r2SCAN+SOC run on Ta₂AlC (No. 8) finished: conventional cell volume = 114.1 Å³, number of atoms in the cell = 8
optB88-vdW run on TiCu₂Ni₃ (No. 44) finished: conventional cell volume = 145.6 Å³, number of formula units Z = 2
r2SCAN run on ZnCdO₂ (No. 123) finished: conventional cell volume = 46.28 Å³, number of formula units Z = 1, volume per atom = 11.57 Å³
r2SCAN+rVV10 run on BiNbO₅ (No. 144) finished: conventional cell volume = 624.1 Å³, number of atoms in the cell = 42
PBEsol run on Mg₂MnFeO₆ (No. 123) finished: conventional cell volume = 98.54 Å³, number of formula units Z = 1, volume per atom = 9.854 Å³
r2SCAN run on CeFeSi-type GdTiGe finished: conventional cell volume (6 atoms) = 128.6 Å³, volume per atom = 21.44 Å³
PW91 run on PbPdS₂ (No. 74) finished: conventional cell volume (16 atoms) = 368.2 Å³
PBE run on wurtzite aluminium arsenide (No. 186) (remark: doubtful) finished: conventional cell volume = 94.17 Å³, number of formula units Z = 2
r2SCAN run on wurtzite CuCl (P63mc) finished: conventional cell volume = 76.88 Å³, number of atoms in the cell = 4
r2SCAN run on bismuth orthoniobate (No. 36) finished: conventional cell volume = 333.7 Å³, number of atoms in the cell = 24
MS1 run on Ba2HfGeO6 (P4/mmm) finished: conventional cell volume (10 atoms) = 132.5 Å³
PBEsol run on GaAl3P4 (Pmm2) finished: conventional cell volume = 156.6 Å³, number of atoms in the cell = 8, volume per atom = 19.57 Å³